Simulation summary

* rhombohedral F1 Lu1 S1 [#166]: r²SCAN shifted to the HSE06 gap refractive index perpendicular to the c axis at 589 nm 2.20, nc(589 nm) 2.28
* monoclinic Al1 Na1 O8 S2 [#12]: r²SCAN shifted to the HSE06 gap n (λ = 589 nm, E nearly ⊥ bc) 1.57, refractive index n along [010] at λ = 589 nm 1.58, refractive index (589 nm, 5° from c) 1.60
* rhombohedral B2 Mg1 O6 Sr2 [#166]: r²SCAN shifted to the HSE06 gap refractive index perpendicular to the c axis at 589 nm 1.76, nc(589 nm) 1.69
* triclinic Br8 Co2 Pd1 Rb1 [#2]: r²SCAN+U+rVV10 shifted to the HSE06 gap refractive index (589 nm, 30° from c) 2.21, real part of the refractive index at 589 nm with the electric field 46° off the a axis 2.42, 589 nm refractive index along an indicatrix axis inclined at 21° to b 2.66
* tetragonal ordered Mg₀.₂Hg₀.₄Cd₀.₄Te [#119]: r²SCAN+rVV10 shifted to the HSE06 gap refractive index perpendicular to the c axis at 589 nm 3.15, nc(589 nm) 3.11
* trigonal As2 Li3 Lu1 [#164]: r²SCAN shifted to the HSE06 gap refractive index perpendicular to the c axis at 589 nm 4.11, nc(589 nm) 4.34
* KNa2NpO5 [Immm]: r²SCAN shifted to the HSE06 gap+SOC refractive index at 589 nm for light polarized along a 1.90, refractive index n along [010] at λ = 589 nm 1.92, nc(589 nm) 1.93
* monoclinic Ba1 Ga1 N3 Th1 [#11]: r²SCAN shifted to the HSE06 gap refractive index (589 nm, 28° from c) 2.41, real part of the refractive index at 589 nm with the electric field 38° off the a axis 2.56, refractive index n along [010] at λ = 589 nm 2.60